Computed values

Task: estimate the anisotropic Eliashberg theory in r²SCAN result for Sc7Se6S (space group #148) (spin-orbit: if heavy).
Answer: anisotropic Migdal–Eliashberg critical temperature Tc (r²SCAN, SOC-corrected where applicable) 0.5 K

Q: What does anisotropic Eliashberg theory in r²SCAN give for AlTc16Zr4Sc3 (space group #156) (spin-orbit: if heavy)?
A: The anisotropic Migdal–Eliashberg critical temperature Tc (r²SCAN, SOC-corrected where applicable) is 15.5 K.